{"compound": "Mg2Pd9Zr", "space_group": "#123", "method": "r²SCAN", "real part of the dielectric constant at a wavelength of 633 nm": 12, "ε2 at 633 nm": 32}
{"compound": "InPd5", "space_group": "#189", "method": "r²SCAN", "real part of the dielectric constant at a wavelength of 633 nm": -8.4, "ε2 at 633 nm": 19}
{"compound": "Ag2Ga3Mg4", "space_group": "#12", "method": "r²SCAN", "real part of the dielectric constant at a wavelength of 633 nm": -24, "ε2 at 633 nm": 31}
{"compound": "AuScZr2", "space_group": "#99", "method": "r²SCAN", "real part of the dielectric constant at a wavelength of 633 nm": -9.9, "ε2 at 633 nm": 21}
{"compound": "CuHf2Ti", "space_group": "#123", "method": "r²SCAN", "real part of the dielectric constant at a wavelength of 633 nm": -10, "ε2 at 633 nm": 24}
{"compound": "AlAuHf2", "space_group": "#38", "method": "r²SCAN", "real part of the dielectric constant at a wavelength of 633 nm": -0.17, "ε2 at 633 nm": 15}
{"compound": "MnNi4", "space_group": "Immm", "method": "r²SCAN", "real part of the dielectric constant at a wavelength of 633 nm": -8.9, "ε2 at 633 nm": 23}
{"compound": "AlGa4Mg2", "space_group": "#139", "method": "r²SCAN", "real part of the dielectric constant at a wavelength of 633 nm": 0.15, "ε2 at 633 nm": 51}
{"compound": "CaSn4Sr2Zn3", "space_group": "#115", "method": "r²SCAN", "real part of the dielectric constant at a wavelength of 633 nm": -0.25, "ε2 at 633 nm": 23}
{"compound": "LaFeCoB2", "space_group": "I-4m2", "method": "r²SCAN", "real part of the dielectric constant at a wavelength of 633 nm": 2.1, "ε2 at 633 nm": 17}
{"compound": "I2La2P", "space_group": "#164", "method": "r²SCAN+rVV10", "real part of the dielectric constant at a wavelength of 633 nm": 3.2, "ε2 at 633 nm": 3.2}
{"compound": "B4LaNi", "space_group": "#139", "method": "r²SCAN", "real part of the dielectric constant at a wavelength of 633 nm": 1.3, "ε2 at 633 nm": 14}
{"compound": "In8Pd3Sr3", "space_group": "#71", "method": "r²SCAN", "real part of the dielectric constant at a wavelength of 633 nm": -4.2, "ε2 at 633 nm": 23}
{"compound": "Ge2Ir3Sc3Si", "space_group": "#189", "method": "r²SCAN", "real part of the dielectric constant at a wavelength of 633 nm": 5.4, "ε2 at 633 nm": 16}
{"compound": "B3Mo2NiW", "space_group": "#63", "method": "r²SCAN", "real part of the dielectric constant at a wavelength of 633 nm": 3.3, "ε2 at 633 nm": 28}
{"compound": "Cu2InPt6", "space_group": "#136", "method": "r²SCAN", "real part of the dielectric constant at a wavelength of 633 nm": -14, "ε2 at 633 nm": 24}
{"compound": "In4Pd5Sr2", "space_group": "#69", "method": "r²SCAN", "real part of the dielectric constant at a wavelength of 633 nm": -7.2, "ε2 at 633 nm": 12}
{"compound": "AuCa2Ni", "space_group": "#38", "method": "r²SCAN", "real part of the dielectric constant at a wavelength of 633 nm": -3.9, "ε2 at 633 nm": 16}
{"compound": "AuCuSe4Sn2", "space_group": "#42", "method": "r²SCAN+rVV10", "real part of the dielectric constant at a wavelength of 633 nm": 8.9, "ε2 at 633 nm": 5.0}
{"compound": "Pd3Pt2Ag", "space_group": "P4/mmm", "method": "r²SCAN", "real part of the dielectric constant at a wavelength of 633 nm": -16, "ε2 at 633 nm": 19}
{"compound": "V6PdAs", "space_group": "Pm-3", "method": "r²SCAN", "real part of the dielectric constant at a wavelength of 633 nm": -12, "ε2 at 633 nm": 33}
{"compound": "Sr3Pt4In2", "space_group": "C2/m", "method": "r²SCAN", "real part of the dielectric constant at a wavelength of 633 nm": -4.9, "ε2 at 633 nm": 9.3}
{"compound": "Y3Ir2PdIn3", "space_group": "P-62m", "method": "r²SCAN", "real part of the dielectric constant at a wavelength of 633 nm": 1.4, "ε2 at 633 nm": 14}
{"compound": "RhSbO4", "space_group": "Cmmm", "method": "r²SCAN", "real part of the dielectric constant at a wavelength of 633 nm": 7.5, "ε2 at 633 nm": 1.2}
{"compound": "CoFe6Si", "space_group": "#123", "method": "r²SCAN", "real part of the dielectric constant at a wavelength of 633 nm": -1.7, "ε2 at 633 nm": 21}
{"compound": "Mg8AuSn2", "space_group": "Immm", "method": "r²SCAN", "real part of the dielectric constant at a wavelength of 633 nm": -14, "ε2 at 633 nm": 48}
{"compound": "La4P2SeBr", "space_group": "P2/m", "method": "r²SCAN+rVV10", "real part of the dielectric constant at a wavelength of 633 nm": 1.1, "ε2 at 633 nm": 1.6}
{"compound": "calcium disilicide (CaSi2)", "space_group": "#186", "method": "r²SCAN", "real part of the dielectric constant at a wavelength of 633 nm": 16, "ε2 at 633 nm": 7.8}
{"compound": "Mn4Nb5W", "space_group": "#123", "method": "r²SCAN", "real part of the dielectric constant at a wavelength of 633 nm": 4.6, "ε2 at 633 nm": 40}
{"compound": "Ti5InSb2", "space_group": "I4/mcm", "method": "r²SCAN", "real part of the dielectric constant at a wavelength of 633 nm": 1.2, "ε2 at 633 nm": 15}
{"compound": "Cu2Zn", "space_group": "#63", "method": "r²SCAN", "real part of the dielectric constant at a wavelength of 633 nm": -22, "ε2 at 633 nm": 6.5}
{"compound": "Fe2O9PdSr3", "space_group": "#164", "method": "r²SCAN+U", "real part of the dielectric constant at a wavelength of 633 nm": 5.5, "ε2 at 633 nm": 5.7}